DFT results

Al2Ti5C3 MAX phase, dilute limit of Si doping by r2SCAN (remark: it replaces Al; with a chemical potential of -0.78 eV for the replaced atom) → impurity solution energy relative to its pure element -1.02 eV
SrMo6S8 in R-3, dilute Sn solute by r2SCAN (remark: it replaces Sr; with a chemical potential of -4.06 eV for the replaced atom) → impurity solution energy relative to its pure element 0.46 eV
In4La3Ge in I4/mcm, tetragonal, dilute limit of Sb doping by r2SCAN (remark: it replaces Ge; with a chemical potential of -0.89 eV for the replaced atom) → impurity solution energy relative to its pure element -2.00 eV
tetragonal HfH2, dilute limit of Ir doping by r2SCAN (remark: it replaces Hf; with a chemical potential of -0.38 eV for the replaced atom) → impurity solution energy relative to its pure element 2.43 eV
W2C in Pbcn, orthorhombic, dilute limit of Si doping by r2SCAN (remark: it replaces W; with a chemical potential of 0.0 eV for the replaced atom) → impurity solution energy relative to its pure element 2.19 eV